[HSE06 hybrid DFT] MnMo2O4 (space group Ima2): V/N = 11.2 Å3/atom
[r2SCAN meta-GGA] Zr₃Fe₂₀B₆ (space group Fm-3m): Zr 4d orbital occupancy per atom = 3.2, barycentre of the filled part of the Zr 4d band referenced to the Fermi energy = -2.67 eV, Fe 3d orbital occupancy per atom = 6.7, barycentre of the filled part of the Fe 3d band referenced to the Fermi energy = -2.80 eV, B 2p orbital occupancy per atom = 3.0, barycentre of the filled part of the B 2p band referenced to the Fermi energy = -4.17 eV